Calculated properties

At the r2SCAN+rVV10 level, (C12H10O4N2)Cl2 (space group C2) shows a main component V_zz of the EFG tensor at N of 2.02 ×10²¹ V/m², a quadrupole asymmetry parameter for nitrogen of 0.45, an absolute value of the nuclear quadrupole coupling constant of nitrogen of 0.997 MHz, a highest zero-field quadrupole resonance frequency of the N nuclei of 0.860 MHz, a main component V_zz of the EFG tensor at Cl of -3.88 ×10²¹ V/m² and a quadrupole asymmetry parameter for chlorine of 0.40.
At the DFT-r2SCAN level, Mo4Bi2BaO16 (space group C2/c) shows a main component V_zz of the EFG tensor at Ba of -14.2 ×10²¹ V/m², a quadrupole asymmetry parameter for barium of 0.65, an absolute value of the nuclear quadrupole coupling constant of barium of 81.2 MHz, a highest zero-field quadrupole resonance frequency of the Ba nuclei of 43.4 MHz, a main component V_zz of the EFG tensor at Bi of 8.17 ×10²¹ V/m² and a quadrupole asymmetry parameter for bismuth of 0.95.
At the r2SCAN+rVV10 level, CoGd4I5 (space group P-1) shows a main component V_zz of the EFG tensor at Co of -13.0 ×10²¹ V/m², a quadrupole asymmetry parameter for cobalt of 0.52, an absolute value of the nuclear quadrupole coupling constant of cobalt of 132 MHz and a highest zero-field quadrupole resonance frequency of the Co nuclei of 27.4 MHz.
According to r2SCAN+rVV10, CsPbHgBr3 (space group C2/m) has a main component V_zz of the EFG tensor at Cs of 1.46 ×10²¹ V/m², a quadrupole asymmetry parameter for cesium of 0.63, an absolute value of the nuclear quadrupole coupling constant of cesium of 0.121 MHz, a highest zero-field quadrupole resonance frequency of the Cs nuclei of 0.025 MHz, a main component V_zz of the EFG tensor at Pb of -14.1 ×10²¹ V/m² and a quadrupole asymmetry parameter for lead of 0.03.
At the DFT-r2SCAN level, Fe8ZrYB2 (space group P6/mmm) shows a main component V_zz of the EFG tensor at Y of 5.02 ×10²¹ V/m², a quadrupole asymmetry parameter for yttrium of 0.00, a main component V_zz of the EFG tensor at Zr of 1.46 ×10²¹ V/m², a quadrupole asymmetry parameter for zirconium of 0.00, an absolute value of the nuclear quadrupole coupling constant of zirconium of 6.20 MHz and a highest zero-field quadrupole resonance frequency of the Zr nuclei of 1.86 MHz.
At the DFT-r2SCAN level, CuLi2P (space group P63/mmc) shows a main component V_zz of the EFG tensor at Li of 0.00 ×10²¹ V/m², a main component V_zz of the EFG tensor at Cu of 9.39 ×10²¹ V/m², a quadrupole asymmetry parameter for copper of 0.00, an absolute value of the nuclear quadrupole coupling constant of copper of 49.9 MHz, a highest zero-field quadrupole resonance frequency of the Cu nuclei of 25.0 MHz and a main component V_zz of the EFG tensor at P of -0.24 ×10²¹ V/m².
According to r2SCAN+rVV10, RbKSnS3 (space group P-1) has a main component V_zz of the EFG tensor at Rb of -2.79 ×10²¹ V/m², a quadrupole asymmetry parameter for rubidium of 0.86, an absolute value of the nuclear quadrupole coupling constant of rubidium of 8.99 MHz, a highest zero-field quadrupole resonance frequency of the Rb nuclei of 5.02 MHz, a main component V_zz of the EFG tensor at K of 0.87 ×10²¹ V/m² and a quadrupole asymmetry parameter for potassium of 0.29.
According to DFT-r2SCAN, ZrS2 (space group Fd-3m) has a main component V_zz of the EFG tensor at Zr of -0.55 ×10²¹ V/m², a quadrupole asymmetry parameter for zirconium of 0.00, an absolute value of the nuclear quadrupole coupling constant of zirconium of 2.36 MHz, a highest zero-field quadrupole resonance frequency of the Zr nuclei of 0.709 MHz, a main component V_zz of the EFG tensor at S of -1.03 ×10²¹ V/m² and a quadrupole asymmetry parameter for sulfur of 0.00.
At the r2SCAN+rVV10 level, Pb3(AsO4)Br3 (space group R3m) shows a main component V_zz of the EFG tensor at Br of -9.08 ×10²¹ V/m², a quadrupole asymmetry parameter for bromine of 0.16, an absolute value of the nuclear quadrupole coupling constant of bromine of 67.8 MHz and a highest zero-field quadrupole resonance frequency of the Br nuclei of 34.0 MHz.
At the DFT-r2SCAN level, Sn3Ca9O2 (space group P-3m1) shows a main component V_zz of the EFG tensor at O of -0.015 ×10²¹ V/m², a quadrupole asymmetry parameter for oxygen of 0.00, an absolute value of the nuclear quadrupole coupling constant of oxygen of 0.0092 MHz and a highest zero-field quadrupole resonance frequency of the O nuclei of 0.0028 MHz.
At the DFT-r2SCAN level, AgRhBa3 (space group P21/m) shows a main component V_zz of the EFG tensor at Rh of 1.97 ×10²¹ V/m², a quadrupole asymmetry parameter for rhodium of 0.62, a main component V_zz of the EFG tensor at Ag of -4.77 ×10²¹ V/m² and a quadrupole asymmetry parameter for silver of 0.91.
According to r2SCAN+rVV10, C8H7CuO2S (space group Pc) has a main component V_zz of the EFG tensor at Cu of 12.1 ×10²¹ V/m², a quadrupole asymmetry parameter for copper of 0.07, an absolute value of the nuclear quadrupole coupling constant of copper of 64.4 MHz, a highest zero-field quadrupole resonance frequency of the Cu nuclei of 32.2 MHz, a main component V_zz of the EFG tensor at S of 15.9 ×10²¹ V/m² and a quadrupole asymmetry parameter for sulfur of 0.27.
According to DFT-r2SCAN, Rh9WV2 (space group P4/mmm) has a main component V_zz of the EFG tensor at V of 0.06 ×10²¹ V/m², a quadrupole asymmetry parameter for vanadium of 0.00, an absolute value of the nuclear quadrupole coupling constant of vanadium of 0.080 MHz, a highest zero-field quadrupole resonance frequency of the V nuclei of 0.017 MHz, a main component V_zz of the EFG tensor at W of -1.09 ×10²¹ V/m² and a quadrupole asymmetry parameter for tungsten of 0.00.
At the DFT-r2SCAN level, Ni3Mg2Sc3 (space group P63/mcm) shows a main component V_zz of the EFG tensor at Sc of 1.92 ×10²¹ V/m², a quadrupole asymmetry parameter for scandium of 0.58, an absolute value of the nuclear quadrupole coupling constant of scandium of 10.2 MHz, a highest zero-field quadrupole resonance frequency of the Sc nuclei of 2.11 MHz, a main component V_zz of the EFG tensor at Mg of 0.20 ×10²¹ V/m² and a quadrupole asymmetry parameter for magnesium of 0.00.
At the r2SCAN+rVV10 level, SnBaSe2F (space group P4/nmm) shows a main component V_zz of the EFG tensor at Ba of 1.73 ×10²¹ V/m², a quadrupole asymmetry parameter for barium of 0.00, an absolute value of the nuclear quadrupole coupling constant of barium of 9.88 MHz, a highest zero-field quadrupole resonance frequency of the Ba nuclei of 4.94 MHz, a main component V_zz of the EFG tensor at Sn of -19.4 ×10²¹ V/m² and a quadrupole asymmetry parameter for tin of 0.00.
At the DFT-r2SCAN level, PtRh6V (space group P4/mmm) shows a main component V_zz of the EFG tensor at V of -0.78 ×10²¹ V/m², a quadrupole asymmetry parameter for vanadium of 0.00, an absolute value of the nuclear quadrupole coupling constant of vanadium of 0.977 MHz and a highest zero-field quadrupole resonance frequency of the V nuclei of 0.209 MHz.